DFT results

formula  symmetry  case  method  remark  result
TcZnF<sub>6</sub>  R-3, rhombohedral  -  r2SCAN  -  electrons per atom (filled shells, Zn 3d) 9.9; band centre from the valence band top (filled shells, Zn 3d) -4.33 eV; electrons per atom (filled shells, Tc 4d) 4.5; band centre from the valence band top (filled shells, Tc 4d) -3.25 eV; electrons per atom (filled shells, F 2p) 5.6; band centre from the valence band top (filled shells, F 2p) -4.30 eV
Ba<sub>2</sub>OTe  P4/nmm, tetragonal  oxygen-on-tellurium antisite defect  r²SCAN+rVV10 with HSE06 band edges  -  zero phonon line (electron capture at charge +1) 2.30 eV; relaxation energy (electron capture at charge +1) 0.63 eV; mean phonon energy (electron capture at charge +1) 26 meV; lower bound on the Huang Rhys factor (electron capture at charge +1) 23.7; classical barrier to nonradiative capture (electron capture at charge +1) 1.11 eV; emission peak if radiative (electron capture at charge +1) 1.67 eV
Ti<sub>2</sub>HfBa<sub>3</sub>O<sub>9</sub>  P-3m1, trigonal  -  r2SCAN  -  mean electron effective mass 0.82 electron masses
Tb<sub>2</sub>BaS<sub>4</sub>  Pnma, orthorhombic  terbium-on-barium antisite defect, in the growth that favours it most  r²SCAN+rVV10 with HSE06 band edges  -  formation energy with Fermi level in mid gap -0.36 eV
CrGd<sub>2</sub>BaO<sub>5</sub>  Immm, orthorhombic  -  r²SCAN+U  -  computed band gap 0.00 eV
Hf2Ta6MoSn3  Cccm  (031) surface  r2SCAN  -  work function 3.88 eV
POCl3  Pnma  -  r²SCAN+rVV10  -  bulk modulus 11 GPa
zinc silicate phase IV  -  fluorine interstitial defect  r²SCAN, against HSE06's band edges  -  defect's acceptor level, above the valence-band top 1.90 eV; defect's deepest level, from the nearer band edge 1.90 eV
sodium disulfate (Na<sub>2</sub>S<sub>2</sub>O<sub>7</sub>)  P-1, triclinic  -  r2SCAN  -  highest polar longitudinal frequency 1348 cm-1
La2NiRuO6  P21/c  -  r²SCAN+U  -  vibrational free energy (50 K) 56 meV/atom; vibrational free energy (100 K) 54 meV/atom; vibrational free energy (200 K) 43 meV/atom; vibrational free energy (298 K) 24 meV/atom; vibrational free energy (600 K) -73 meV/atom; vibrational free energy (1000 K) -258 meV/atom
NiBaGe  Pnma, orthorhombic  -  r2SCAN  -  states at the Fermi level per eV per atom of its element (Ba 5d) 0.44; states at the Fermi level per eV per atom of its element (Ni 3d) 0.73; states at the Fermi level per eV per atom of its element (Ge 4s) 0.025; states at the Fermi level per eV per atom of its element (Ge 4p) 0.63
RhRu<sub>5</sub>  Cm, monoclinic  -  r2SCAN  -  elastic constant (C44) 187 GPa; elastic constant (C55) 206 GPa; elastic constant (C66) 177 GPa; elastic constant (C15) -37.8 GPa; elastic constant (C25) 4.9 GPa; elastic constant (C35) 5.7 GPa
Rh(111) on MgGa<sub>2</sub>O<sub>4</sub>(001)  -  -  r²SCAN+rVV10  -  spacing 2.25 Å
ordered Ga<sub>0.2</sub>Al<sub>0.8</sub>P<sub>0.4</sub>As<sub>0.6</sub>  Imm2, orthorhombic  -  SOGGA  -  volume 21.7 Å³ per atom
HfK<sub>2</sub>Cl<sub>8</sub>  C2/m, monoclinic  -  r²SCAN+rVV10  -  field gradient Vzz (K) 1.07 ×10²¹ V/m²; field gradient's asymmetry (K) 0.37; quadrupole coupling size (K) 1.57 MHz; highest NQR line (K) 0.801 MHz; field gradient Vzz (Hf) 1.92 ×10²¹ V/m²; field gradient's asymmetry (Hf) 0.67
tetragonal zircon BVO  I4<sub>1</sub>/amd, tetragonal  chlorine-for-oxygen substitution  r²SCAN with HSE06 band edges  further charges may be stable  transition level above valence band (+1/0) 2.66 eV; transition level below conduction band (+1/0) 1.09 eV
IrHoGe<sub>2</sub>  Immm, orthorhombic  at 600 K  r2SCAN  -  cubic forces at classical thermal displacements percent of harmonic 25; four phonon percent of heat carrying phonons scattering 15; tunnelling percent of conductivity 7
Ba<sub>6</sub>Na<sub>16</sub>N  Im-3m, cubic  -  r2SCAN  -  magnetisation 0.038 T; spin polarisation at Fermi level 32 %
RhRuTi<sub>6</sub>  I4/mmm, tetragonal  -  r²SCAN+SOC  -  formation energy -0.43 eV per atom
Ag$_{2}$BeGeSe$_{4}$  I$\bar{4}$  vanadium substitutional on germanium  r²SCAN with HSE06 band edges  -  transition level above valence band (+1/0) 0.41 eV; transition level below conduction band (+1/0) 1.29 eV; transition level above valence band (0/-1) 0.94 eV; transition level below conduction band (0/-1) 0.75 eV
Na<sub>2</sub>SiTeO<sub>6</sub>  R3, rhombohedral  -  r2SCAN  -  electron mass (in the ab plane) 0.46 m_e; electron mass (along c) 1.0 m_e
Cu<sub>3</sub>TlS<sub>2</sub>  C2/m, monoclinic  -  r2SCAN  -  gap slope with pressure 13.3 meV/GPa; computed gap slope with log volume -0.65 eV; computed least direct gap slope with log volume -1.71 eV; hydrostatic bulk modulus 49.2 GPa
Bi<sub>3</sub>Ca<sub>5</sub>F  I4/mcm, tetragonal  fluorine-on-bismuth antisite defect, site 8h at 0.34 0.84 0, in the growth that favours it most  r²SCAN+rVV10 with HSE06 band edges  further charges may be stable  formation energy with Fermi level at valence band top (charge +2) 0.85 eV; formation energy with Fermi level at valence band top (charge 0) 1.32 eV
MoO3  C2  -  r²SCAN+U, an upper bound  -  depth of the polar well 24.8 meV per atom